1. hexagonal monocalcium aluminate (CaAl2O4): r2SCAN meta-GGA entropy of lattice vibrations at 50 K 6.3 J/(mol K), entropy of lattice vibrations at 100 K 25.9 J/(mol K), entropy of lattice vibrations at 200 K 72.1 J/(mol K), entropy of lattice vibrations at 298 K 114.1 J/(mol K), entropy of lattice vibrations at 600 K 211.4 J/(mol K), entropy of lattice vibrations at 1000 K 294.7 J/(mol K); vs experimental value: CaAl2O4 (orthorhombic): standard entropy 114 J/(mol K)
2. HfZrPd₂ (space group Pmmm), at the lattice parameters of HfZrAu₂: PBEsol+DMFT Sommerfeld parameter γ 9.084 mJ/(mol K²)
3. La5Ag4Au (space group P4/mmm): r2SCAN meta-GGA energy above the ground-state hull 19 meV/atom, energy of cohesion 3.83 eV atom⁻¹, Fermi-level density of states 0.77 per eV per atom, unenhanced Sommerfeld coefficient γ 18.1 mJ/(mol K²), density ρ 7.96 g/cm3, spin-orbit-corrected formation energy per atom -0.382 eV atom⁻¹
4. Sc₂CuZn (space group Fm-3m): r2SCAN meta-GGA energy above the ground-state hull 11 meV/atom, energy of cohesion 3.68 eV atom⁻¹, Fermi-level density of states 0.69 per eV per atom, unenhanced Sommerfeld coefficient γ 6.48 mJ/(mol K²), density ρ 5.12 g/cm3
5. Cu₂FeSiS₄ (space group I-42m): r2SCAN meta-GGA entropy of lattice vibrations at 50 K 22.4 J/(mol K), entropy of lattice vibrations at 100 K 68.8 J/(mol K), entropy of lattice vibrations at 200 K 155.2 J/(mol K), entropy of lattice vibrations at 298 K 220.8 J/(mol K), entropy of lattice vibrations at 600 K 350.4 J/(mol K), entropy of lattice vibrations at 1000 K 450.4 J/(mol K)
6. amorphous Si77K14Mg9 oxide: r²SCAN+rVV10 (remark: a learned potential made the glass; the cells have voids) lattice vibrational entropy at 300 K 1.91 k_B per atom, zero-point energy 97.1 meV/atom
7. YCu₃Ga₂ (space group P6₃/mmc): r2SCAN meta-GGA energy above the ground-state hull 51 meV/atom, energy of cohesion 3.95 eV atom⁻¹, Fermi-level density of states 0.39 per eV per atom, unenhanced Sommerfeld coefficient γ 5.58 mJ/(mol K²), density ρ 7.24 g/cm3
8. TaMo₂N (space group C2/m): PBEsol+DMFT Sommerfeld parameter γ 5.488 mJ/(mol K²)
9. La₁₂Co₆Ga (space group Im-3): r2SCAN meta-GGA energy above the ground-state hull 75 meV/atom, energy of cohesion 4.18 eV atom⁻¹, Fermi-level density of states 0.81 per eV per atom, unenhanced Sommerfeld coefficient γ 36.5 mJ/(mol K²), density ρ 6.67 g/cm3
10. Ba3Mg4Si4 (space group Immm): r2SCAN meta-GGA energy above the ground-state hull 61 meV/atom, energy of cohesion 3.26 eV atom⁻¹, Fermi-level density of states 0.07 per eV per atom, unenhanced Sommerfeld coefficient γ 1.8 mJ/(mol K²), density ρ 3.61 g/cm3
11. LaAsSe (space group P2₁/m): r²SCAN+rVV10 energy above the ground-state hull 13 meV/atom, energy of cohesion 5.13 eV atom⁻¹, Fermi-level density of states 0.013 per eV per atom, unenhanced Sommerfeld coefficient γ 0.09 mJ/(mol K²), density ρ 6.36 g/cm3
12. MnFe₂B₄ (space group Immm): r²SCAN+DMFT at 600 K with a fixed double counting magnetic-ion character at the poorer band edge in DMFT, set to 0 if gapless or if a wide band determines the gap 0.00 %, electronic heat capacity coefficient by DMFT 69.37 mJ/(mol K²)
13. CaPd₂In₂ (space group P2₁/m): r2SCAN meta-GGA energy above the ground-state hull 45 meV/atom, energy of cohesion 3.69 eV atom⁻¹, Fermi-level density of states 0.44 per eV per atom, unenhanced Sommerfeld coefficient γ 5.15 mJ/(mol K²), density ρ 7.39 g/cm3
14. PdZrMoSe₆ (space group P3m1): PBEsol+DMFT Sommerfeld parameter γ 3.969 mJ/(mol K²)
15. NbRh4Ga5 (space group P4/mmm): r2SCAN meta-GGA energy above the ground-state hull 25 meV/atom, energy of cohesion 4.88 eV atom⁻¹, Fermi-level density of states 0.30 per eV per atom, unenhanced Sommerfeld coefficient γ 7.2 mJ/(mol K²), density ρ 10.05 g/cm3
16. CaSb₃Se₆ (space group P2₁/m): r²SCAN+rVV10 energy above the ground-state hull 56 meV/atom, energy of cohesion 3.31 eV atom⁻¹, Fermi-level density of states 0.25 per eV per atom, unenhanced Sommerfeld coefficient γ 6.0 mJ/(mol K²), density ρ 5.38 g/cm3, spin-orbit-corrected formation energy per atom -0.622 eV atom⁻¹
17. Zr₂Nb₂Zn (space group I4/mmm): r²SCAN, harmonic ω_upper/ω_lower of the lowest phonon gap (r2SCAN, 1 if none) 1, ZPVE (r²SCAN) 26.7 meV/atom, harmonic vibrational entropy at 298 K from r2SCAN 180.5 J/(mol K)
18. GaAl7N8 (space group Cm): r2SCAN meta-GGA average atomic volume at 300 K 10.62 Å³/atom, theoretical density at a temperature of 300 K 3.62 g/cm3, static-lattice bulk modulus 209 GPa, modulus of hydrostatic compression at a temperature of 0 K 204 GPa, modulus of hydrostatic compression at a temperature of 300 K 203 GPa, isobaric heat capacity at 300 K 246 J/(mol K)
19. amorphous Zn78In22 oxide: r²SCAN+rVV10 (remark: a learned potential made the glass) lattice vibrational entropy at 300 K 2.86 k_B per atom, zero-point energy 57.2 meV/atom
20. Co₂CuGe₃ (space group Pnma): PET-MAD, harmonic, on a structure that the potential relaxed and DFT didn't upper-to-lower edge frequency ratio of the lowest phonon band gap (machine-learning potential, 1 if no gap) 1, MLIP zero-point energy E_ZPE 34.7 meV/atom, MLIP vibrational entropy S_vib at 298 K 182.4 J/(mol K)
21. Y3Pt2CuIn3 (space group P-62m): r2SCAN meta-GGA energy above the ground-state hull 0.0 meV/atom, energy of cohesion 4.82 eV atom⁻¹, Fermi-level density of states 0.57 per eV per atom, unenhanced Sommerfeld coefficient γ 12.15 mJ/(mol K²), density ρ 9.23 g/cm3, spin-orbit-corrected formation energy per atom -0.941 eV atom⁻¹
22. MgCdGe2P4 (space group I-4): r2SCAN meta-GGA average linear CTE at 300 K 4.815 ppm/°C, mode-averaged Grüneisen parameter at T = 300 K 0.644, heat capacity C_p at 300 K 175.92 J/(mol K), S(298.15 K) 219.76 J/(mol K)
23. Y₂Pd₄Au₃ (space group C2/m): r2SCAN meta-GGA energy above the ground-state hull 86 meV/atom, energy of cohesion 4.59 eV atom⁻¹, Fermi-level density of states 0.34 per eV per atom, unenhanced Sommerfeld coefficient γ 7.11 mJ/(mol K²), density ρ 11.91 g/cm3, spin-orbit-corrected formation energy per atom -0.710 eV atom⁻¹
24. Mg3Ni2Ag (space group P4/mmm): r2SCAN meta-GGA energy above the ground-state hull 48 meV/atom, energy of cohesion 3.00 eV atom⁻¹, Fermi-level density of states 0.32 per eV per atom, unenhanced Sommerfeld coefficient γ 4.62 mJ/(mol K²), density ρ 5.43 g/cm3
25. TaRhRu₂ (space group I-4m2), at the lattice parameters of TaRhCu₂: PBEsol+DMFT Sommerfeld parameter γ 8.952 mJ/(mol K²)
26. sodium yttrium oxide (NaYO2) (space group C2/c): r2SCAN meta-GGA isochoric molar heat capacity at 50 K 10.8 J/(mol K), isochoric molar heat capacity at 100 K 36.0 J/(mol K), isochoric molar heat capacity at 200 K 70.0 J/(mol K), isochoric molar heat capacity at 298 K 84.0 J/(mol K), isochoric molar heat capacity at 600 K 95.2 J/(mol K), isochoric molar heat capacity at 1000 K 98.0 J/(mol K)
27. Ca₂AuGa₅ (space group Cmcm): r2SCAN meta-GGA energy above the ground-state hull 29 meV/atom, energy of cohesion 3.27 eV atom⁻¹, Fermi-level density of states 0.32 per eV per atom, unenhanced Sommerfeld coefficient γ 6.08 mJ/(mol K²), density ρ 6.39 g/cm3, spin-orbit-corrected formation energy per atom -0.553 eV atom⁻¹
28. Ti₆RhPt₅ (space group C2/m): r2SCAN meta-GGA energy above the ground-state hull 18 meV/atom, energy of cohesion 6.12 eV atom⁻¹, Fermi-level density of states 0.61 per eV per atom, unenhanced Sommerfeld coefficient γ 17.4 mJ/(mol K²), density ρ 12.38 g/cm3, spin-orbit-corrected formation energy per atom -0.948 eV atom⁻¹
29. Mn2RhGe (space group F-43m): r2SCAN meta-GGA energy above the ground-state hull 72 meV/atom, energy of cohesion 4.29 eV atom⁻¹, Fermi-level density of states 0.41 per eV per atom, unenhanced Sommerfeld coefficient γ 3.88 mJ/(mol K²), density ρ 8.48 g/cm3
30. Sr₂Pd₆BP (space group R-3m): r2SCAN meta-GGA energy above the ground-state hull 42 meV/atom, energy of cohesion 4.45 eV atom⁻¹, Fermi-level density of states 0.47 per eV per atom, unenhanced Sommerfeld coefficient γ 11.0 mJ/(mol K²), density ρ 7.91 g/cm3
31. yttrium monoselenide (YSe) (space group P-6m2): r2SCAN meta-GGA energy above the ground-state hull 40 meV/atom, energy of cohesion 5.29 eV atom⁻¹, Fermi-level density of states 0.25 per eV per atom, unenhanced Sommerfeld coefficient γ 1.18 mJ/(mol K²), density ρ 5.67 g/cm3
32. HfMn₂As₂ (space group I4/mmm): PBEsol+DMFT Sommerfeld parameter γ 13.680 mJ/(mol K²)